orthorhombic intermetallic TaNiRuRh (space group Pmmm) | r²SCAN | magnetic moment 0.17 μB per formula unit
rhombohedral intermetallic Fe2Co2NiAl5 (space group R-3m) | r²SCAN (remark: the magnetic order is undecided) | magnetic moment 0.00 μB per formula unit
1T-titanium ditelluride (space group P-3m1) | HSEsol | magnetic moment 0.00 μB per formula unit
orthorhombic intermetallic TaVRhPt (space group Pmmm) | r²SCAN | magnetic moment 0.00 μB per formula unit